Computed values

- perovskite CrTlO3: r²SCAN+U and HSE06 electronic permittivity 6.18, ionic permittivity 16.0, refractive index 2.49, birefringence 0.069, reflectance below the gap 0.182, electronic polarisability 8.38 Å³ per formula unit
- VSnS2Se2 [P2/m], sheet, 2 layers: LDA (remark: doubtful: the cells may differ in a second way, such as a distortion that only some of them made, so their differences needn't come from the stated change) net magnetic moment 0.06 μB per atom